Computed values

When strontium magnesium cobalt oxide (Sr2MgCoO6) (space group Fm-3m) is calculated with r²SCAN, the net spin moment is 0.30 μ_B/atom.
When sodium barium bismuth oxide (NaBa4Bi3O12) (space group Im-3m) is calculated with r²SCAN, the net spin moment is 0.00 μ_B/atom.
When cesium gallium chloride (CsGaCl4) (space group I41/a) is calculated with r²SCAN+rVV10, the net spin moment is 0.00 μ_B/atom.
When InF (space group P4/nmm) is calculated with r²SCAN+rVV10, the net spin moment is 0.00 μ_B/atom.
When palladium hydride (PdH) (space group R-3m) is calculated with r²SCAN, the net spin moment is 0.00 μ_B/atom.
We ran r²SCAN on V2CAs MAX phase and found that its net spin moment is 0.00 μ_B/atom.
We ran r²SCAN+rVV10 on sodium silver selenide (NaAgSe) (space group Pnma) and found that its net spin moment is 0.00 μ_B/atom.
When Y3Mg2Ga3 intermetallic (space group P63/mcm) is calculated with GGA-PBE, the net spin moment is 0.00 μ_B/atom.
When Cs2RbMnF6 (space group P4/mnc) is calculated with GGA-PBE, the net spin moment is 0.40 μ_B/atom.
When MoBe2 intermetallic (space group Fd-3m) is calculated with r²SCAN, the net spin moment is 0.00 μ_B/atom.
When lanthanum scandium oxide (LaSc3O6) (space group P63/m) is calculated with GGA-PBE, the net spin moment is 0.00 μ_B/atom.
We ran r²SCAN on cesium magnesium germanide (Cs2MgGe4) (space group F-43m) and found that its net spin moment is 0.00 μ_B/atom.
We ran r²SCAN+rVV10 on GdAg2 intermetallic (space group I4/mmm) and found that its net spin moment is 0.00 μ_B/atom.
When BaAgCu3S3 (space group Cmcm) is calculated with r²SCAN, the net spin moment is 0.00 μ_B/atom.
When vanadium arsenide (VAs) (space group P63/mmc) is calculated with r²SCAN+rVV10, the net spin moment is 0.00 μ_B/atom.
When alpha-YAl3 is calculated with r²SCAN+rVV10, the net spin moment is 0.00 μ_B/atom.
When RhTeI (space group C2/m) is calculated with r²SCAN+D4, the net spin moment is 0.00 μ_B/atom.
When Hg3SiO5 (space group P21/m) is calculated with r²SCAN+rVV10, the net spin moment is 0.00 μ_B/atom.
We ran r²SCAN on KPrSiS4 (space group P21) (remark: 4f moments left out) and found that its net spin moment is 0.00 μ_B/atom.
When PbMoO4 (space group I41/amd) is calculated with r²SCAN, the net spin moment is 0.00 μ_B/atom.
When KAu4Sn2 (space group I4/mcm) is calculated with GGA-PBE, the net spin moment is 0.00 μ_B/atom.
We ran r²SCAN on thallium yttrium thorium oxide (TlY2Th2O6) (space group I4/mmm) and found that its net spin moment is 0.00 μ_B/atom.
We ran r²SCAN on Y3Mn3In2Ga intermetallic (space group P-62m) and found that its net spin moment is 0.00 μ_B/atom.
When LiTaOF4 (space group Pnma) is calculated with r²SCAN, the net spin moment is 0.00 μ_B/atom.